{"compound": "ordered Ga₀.₂₅Al₀.₇₅As", "space_group": "#186", "method": "r2SCAN+rVV10", "volume [Å³/atom]": 23}